Sn2S3, neutral Sn-on-S antisite (3-fold site) in a sheet, 30-atom cell; PBEsol+D3(BJ) (remark: doubtful); EA 5.0 eV
MgTi$_2$O$_{10}$P$_2$(001) slab (No. 14), outermost layer Ti, subsurface 2 O, from the bulk band edges; r2SCAN meta-GGA; surface EA 3.5 eV